DFT results

| compound | symmetry | case | method | electron band mass [mₑ] |
|---|---|---|---|---|
| Ba2La2O5 | P4/mmm | - | TM | 0.43 |
| alpha-tin monoselenide | No. 62 | +1.5% uniaxial strain along [001] | r2SCAN+rVV10 | 0.24 |